Computed values

Task: estimate the r2SCAN result for Ti5AuN4 in P6_3/mmc.
Answer: unit cell volume (20 atoms) 220.2 Å³ and volume per atom 11.01 Å³

Q: What does r2SCAN+SOC give for Mo10TiTa in P-1?
A: The conventional cell volume is 189.5 Å³ and the number of formula units Z is 1.

Q: What does r2SCAN give for delta′-strontium metasilicate?
A: The unit cell volume (40 atoms) is 546.0 Å³ and the volume per atom is 13.65 Å³.

Q: What does PET-OMat-S (machine-learned potential) give for Sn5S2SeTe2 in I4mm?
A: The unit cell volume is 589.8 Å³ and the number of atoms in the cell is 20.

Task: estimate the r2SCAN+rVV10 result for Zn2AuSbO6 in Cc.
Answer: unit cell volume (Z = 4) 463.6 Å³ and volume per atom 11.59 Å³

Q: What does PBEsol give for In2ZnTi3 in P4/mmm?
A: The unit cell volume is 103.4 Å³ and the number of formula units Z is 1.

Task: estimate the PBEsol result for AuK4ICl2 in P2/m.
Answer: conventional cell volume 278.6 Å³, number of formula units Z 1 and volume per atom 34.82 Å³

Task: estimate the r2SCAN result for IrRuLaAsP in C222.
Answer: cell volume 375.6 Å³ and number of atoms in the cell 20

Q: What does PET-OMAD-S+D3(BJ) (machine-learned potential) give for Ca3Ag3Sb2As in P-62m?
A: The conventional cell volume is 194.4 Å³ and the number of formula units Z is 1.

Q: What does r2SCAN give for RbK2IrH6 in Fm-3m?
A: The unit cell volume is 613.2 Å³ and the number of formula units Z is 4.

Task: estimate the r2SCAN+rVV10 result for CaSr2Cl6 in P-62m.
Answer: volume of the conventional unit cell (9 atoms) 214.9 Å³

Q: What does OFR2 give for CrB-type yttrium monosilicide in Cmcm?
A: The unit-cell volume (Z = 4) is 170.5 Å³.

Task: estimate the r2SCAN+D3(BJ) result for NaCl-type copper monoxide.
Answer: unit cell volume (Z = 4) 72.45 Å³ and volume per atom 9.057 Å³

Q: What does HSE06 give for Ti4C2PSe in P-6m2?
A: The cell volume V is 101.9 Å³, the number of atoms in the cell is 8 and the volume per atom is 12.73 Å³.

Task: estimate the EAM (force field) result for Ni3CoTaZr in Cc.
Answer: cell volume 315.2 Å³, number of atoms in the cell 24 and volume per atom 13.13 Å³

Q: What does PBEsol give for GaIn2AgSc4 in R-3m?
A: The cell volume (hexagonal axes, Z = 3) is 487.7 Å³.

Q: What does r2SCAN+U+rVV10 give for PdMnRb2Cl6 in P4/mmm?
A: The unit cell volume is 247.2 Å³ and the number of atoms in the cell is 10.

Task: estimate the r2SCAN result for RhGa4Mg3Ag8F28 in P1.
Answer: unit cell volume 576.0 Å³ and number of atoms in the cell 44

Task: estimate the PBEsol result for HgCd3Te4 in R3m.
Answer: unit cell volume (hexagonal axes) 824.9 Å³ and number of formula units Z 3

Task: estimate the r2SCAN result for Ru4Tl4O13 in Pmma.
Answer: cell volume V (42 atoms) 538.0 Å³

Q: What does PBEsol give for Ga3AsBi2 in P4/mmm?
A: The unit-cell volume (Z = 1) is 134.4 Å³.

Task: estimate the LDA result for GaAlSb2 in P21/m.
Answer: cell volume 227.3 Å³ and number of formula units Z 2

Q: What does PET-OMAD-S (machine-learned potential) give for Cd4Mg2SSe5 in P3m1?
A: The unit-cell volume (Z = 1) is 322.8 Å³.

Task: estimate the PBEsol result for Ir8Re in I4/mmm.
Answer: volume of the conventional unit cell 253.4 Å³, number of formula units Z 2 and volume per atom 14.08 Å³